Crystal & Space group & System & Functional & Electronic specific-heat coefficient γ [mJ/(mol K²)] & experiment \\
\hline
Rh3Zn & Pmmm & - & PBEsol+DMFT & 12.960 & - \\
VZrS$_3$Te & P3m1 & at the lattice parameters of HfZrS$_3$Te & PBEsol+DMFT & 63.24 & - \\
Ti3W2Si2C7 & R3m & - & PBEsol+DMFT & 5.70 & - \\
Cu3Au-type TiPt$_3$ & - & - & PBEsol+DMFT & 2.980 & - \\
1T''-VTe$_2$ & - & (010)-plane biaxial strain: -1% & PBEsol+DMFT & 8.805 & - \\
NbWGe$_2$Si$_2$ & Cmmm & - & PBEsol+DMFT & 3.846 & - \\
CrB-type NiB & - & - & PBEsol+DMFT & 1.440 & - \\
NiAu$_2$Sn$_4$ & C2/m & - & PBEsol+DMFT & 7.357 & - \\
La$_2$Pd$_2$PBiO$_2$ & P4mm & at p = 5 GPa & PBEsol+DMFT & 7.616 & - \\
NbNi2Te2Se & P21/m & sheet, 1 layer & PBEsol+DMFT & 5.202 & - \\
CoPt$_3$Se$_8$ & R$\bar{3}$m & two-dimensional crystal, 2-layer stack & PBEsol+DMFT & 10.88 & - \\
VFe5Cu2 & I4/mmm & - & PBEsol+DMFT & 141.12 & - \\
Ti$_4$AlGeC$_2$ & P$\bar{6}$m2 & - & PBEsol+DMFT & 7.584 & - \\
V2Al2Zn & P-1 & - & PBEsol+DMFT & 13.140 & - \\
Ni$_2$AuZn (100) surface & Pmmn & 4.2 Å thick film & PBEsol+DMFT & 34.880 & - \\
Co$_2$AgS$_4$ & Fd$\bar{3}$m & - & PBEsol+DMFT & 11.669 & - \\
TiPd$_3$ & I4/mmm & - & PBEsol+DMFT & 5.136 & - \\
rhombohedral Ni$_3$Se$_2$ (0001) surface & - & 19.0 Å thick film & PBEsol+DMFT & 11.435 & - \\
Sc$_5$Ni & C2/m & at p = 4 GPa & PBEsol+DMFT & 19.560 & - \\
alpha-Ti & P63/mmc & - & PBEsol+DMFT & 2.669 & Sommerfeld coefficient = 3.3 mJ/(mol K²) (α, A3) \\
ScNi$_2$In & Immm & - & PBEsol+DMFT & 7.144 & - \\
Ni$_5$SiSeS & Cmcm & - & PBEsol+DMFT & 12.256 & - \\
Ni9AuSn2 & P4/mmm & - & PBEsol+DMFT & 75.54 & - \\
NiPSe & Pmn21 & - & PBEsol+DMFT & 5.340 & - \\